CaLa₅S₆ in C2/m by r2SCAN+rVV10 -> modulus of rigidity 44.0 GPa, Young's modulus 112 GPa, lateral contraction ratio ν 0.27, crystal density 5.16 g cm⁻³, K 82.8 GPa, elastic anisotropy (universal index) 1.9
Y₄MgS₇ in Cm by r2SCAN+rVV10 -> modulus of rigidity 40 GPa, Young's modulus 103 GPa
Zr₂PS₂ in R3̄m by r2SCAN+rVV10 -> modulus of rigidity 31.6 GPa, Young's modulus 78.8 GPa, lateral contraction ratio ν 0.25, crystal density 4.40 g cm⁻³, K 44.2 GPa, elastic anisotropy (universal index) 3.4
SrMg2Cu2Ge2 in R-3m by DFT (r2SCAN) -> modulus of rigidity 45.5 GPa, Young's modulus 110 GPa, lateral contraction ratio ν 0.21, crystal density 4.95 g cm⁻³, K 61.1 GPa, elastic anisotropy (universal index) 0.57
Remeika phase La₃Ru₄Sn₁₃ by DFT (r2SCAN) -> modulus of rigidity 40.7 GPa, Young's modulus 106 GPa, lateral contraction ratio ν 0.31, crystal density 8.26 g cm⁻³, K 91.8 GPa, elastic anisotropy (universal index) 0.22
CaTiIr₂Al in I4̄m2 by DFT (r2SCAN) -> modulus of rigidity 40.2 GPa, Young's modulus 110 GPa, lateral contraction ratio ν 0.36, crystal density 8.91 g cm⁻³, K 133 GPa, elastic anisotropy (universal index) 0.43
HfZrO₄ in I4₁/a by DFT (r2SCAN) -> modulus of rigidity 66.5 GPa, Young's modulus 179 GPa, lateral contraction ratio ν 0.35, crystal density 8.25 g cm⁻³, K 187 GPa, elastic anisotropy (universal index) 5.6
Y₄InN₃ in P6₃/mmc by DFT (r2SCAN) -> modulus of rigidity 79.4 GPa, Young's modulus 194 GPa, lateral contraction ratio ν 0.22, crystal density 5.95 g cm⁻³, K 118 GPa, elastic anisotropy (universal index) 0.04